Simulation summary

copper scandium indium oxide (Cu3ScIn2O6) [C2/m] by r²SCAN -> linear CTE α_avg (300 K) 3.096 10⁻⁶/K, Grüneisen constant γ at 300 K 0.503, heat capacity at 300 K under constant pressure 240.0 J/(mol K), absolute entropy at 298.15 K 280.8 J/(mol K)
CsCl-type RhIn by PET-OMAD-S (machine-learned potential) -> linear CTE α_avg (300 K) 12.29 10⁻⁶/K, Grüneisen constant γ at 300 K 2.361, heat capacity at 300 K under constant pressure 49.22 J/(mol K), absolute entropy at 298.15 K 73.94 J/(mol K)